Simulation summary

Formula & Space group & System & Theory & Remark & Result \\
\hline
LaMgGeH & P4/nmm & - & r2SCAN & - & optical absorption per unit volume of a small spherical particle in water between 400 and 700 nm 10 μm²/μm³; optical absorption per unit volume of a small spherical particle in water between 700 and 1350 nm 2.7 μm²/μm³ \\
Ti₂SiAs₃ & P4̄m2 & - & r2SCAN & - & Ti-site V_zz 1.42 ×10²¹ V/m²; η_Q(Ti) 0.13; Ti quadrupolar coupling magnitude 8.49 MHz; Ti NQR frequency ν_NQR (highest line) 1.82 MHz; Si-site V_zz -6.59 ×10²¹ V/m²; η_Q(Si) 0.00 \\
film of cubic PtAs₂(110) on trigonal Ge₃N₄(101̄0) & - & - & r²SCAN+rVV10 & - & work of separation W_sep 2.07 J m⁻²; minimum distance across the interface d_min 1.80 angstrom; interfacial dipole -0.132 eV \\
Ir₂PtNi & I4̄m2 & - & PBEsol & - & bulk modulus B 326 GPa \\
BaIr₂Cu & R3m & -3.6% biaxial strain parallel to (0001) & PET-OMat-S (machine-learned potential) & - & minimum optical phonon frequency ω_min at the Γ point (imaginary modes negative) 61.97 1/cm \\
WMo3Se8 & P-6m2 & - & r²SCAN and r²SCAN+rVV10 & - & highest polar LO phonon frequency 355 1/cm \\
TeP₂O₆F₂ & P3̄ & +1% biaxial strain parallel to (0001) & HSE06+D3 & - & theoretical E_g (direct) 5.050 eV; strain energy per atom 0.224 meV per atom; average in-plane stress (σ_xx + σ_yy)/2 (tensile > 0) 0.500 GPa \\
Sr₂Pt₆BSb & R3̄m & - & r2SCAN & - & resistivity–mean free path product along the worst axis 28.7 ×10⁻¹⁶ Ω m² \\
TiPtS₂Se₂ & P3m1 & [11̄00] axis strained uniaxially by -1% & r²SCAN+D3(BJ) & - & minimum optical phonon frequency ω_min at the Γ point (imaginary modes negative) 29.91 1/cm \\
YPd₂Ga₄ & Pnma & - & r2SCAN & - & formation enthalpy -0.7 eV per atom \\
FeRhPtZn & F4̄3m & - & r2SCAN & - & saturation magnetization 0.92 T; electron spin polarisation at ε_F -70 % \\
Mo₃Se₂S₄ & P6̄m2 & - & r²SCAN with spin–orbit coupling & - & r2SCAN band gap with spin-orbit coupling 0.84 eV \\
SrMg3SiN4 & I41/a & - & vdW-DF3-opt2 & - & formation enthalpy -1.2 eV per atom \\
chalcopyrite AgAlS2 & I-42d & holes & r²SCAN with spin–orbit coupling & - & thermopower S with 1e+18 carriers/cm³ at 600 K 801 uV/K; thermopower S with 1e+19 carriers/cm³ at 600 K 603 uV/K; thermopower S with 1e+20 carriers/cm³ at 600 K 404 uV/K; thermopower S with 1e+21 carriers/cm³ at 600 K 204 uV/K \\
ordered YTe₀.₅S₀.₅ & R3m & point defect I(Te), sublattice concentration 1/13 & PBEsol & doubtful: the average over energy may be far from the value at the Fermi level itself, and can even change the other way & electronic DOS in a window of about ±0.4 eV centered on the Fermi energy 0.347 states/eV per atom \\
ordered CdSe₀.₂₅S₀.₇₅ & Pmn2₁ & - & r2SCAN & - & square root of the 1D mean-square displacement of S at 0 K 5.3 pm; square root of the 1D mean-square displacement of S at 300 K 11.9 pm; square root of the 1D mean-square displacement of Se at 0 K 4.5 pm; square root of the 1D mean-square displacement of Se at 300 K 12.2 pm; square root of the 1D mean-square displacement of Cd at 0 K 4.7 pm; square root of the 1D mean-square displacement of Cd at 300 K 13.7 pm \\